Crystal  Symmetry  System  Functional  Result
BaSe2  C2/c  -  PBEsol, with HSE06's band energies  holes' density-of-states mass on HSE06's bands 3.77 mₑ; weighted hole mobility, the mobility times the density-of-states mass to the power 3/2 30 cm²/(V s)
SrHgRuO5  P63/m  -  r2SCAN  formation energy -1.49 eV/atom
Ti5Na4O12  C2/m, monoclinic  -  r2SCAN  elastic constant (C44) 39.9 GPa; elastic constant (C55) 43.5 GPa; elastic constant (C66) 78.6 GPa; elastic constant (C15) -6.8 GPa; elastic constant (C25) -0.3 GPa; elastic constant (C35) 10.6 GPa
Bi3TeO9B  P63, hexagonal  at 300 K  r2SCAN  lattice thermal conductivity (a) 2.0 W/(m K); lattice thermal conductivity (b) 2.0 W/(m K); lattice thermal conductivity (c) 2.5 W/(m K)
LuScO3  P63cm  -  r2SCAN shifted to the HSE06 gap  refractive index at 589 nm (across c) 1.96; refractive index at 589 nm (along c) 2.00
Bi2SiO5  Pnma, orthorhombic  -  r2SCAN shifted to the HSE06 gap with spin–orbit coupling  refractive index at 589 nm (along a) 2.22; refractive index at 589 nm (along b) 2.32; refractive index at 589 nm (along c) 2.18
FeTaAs  F-43m, cubic  -  HSE06  calculated least direct gap 2.56 eV; calculated band gap with spin-orbit coupling 1.68 eV; calculated least direct gap with spin-orbit coupling 2.53 eV
Zr2TiV6Mn3  Immm  -1% uniaxial strain along [001]  HSE06  volume 14.0 Å³/atom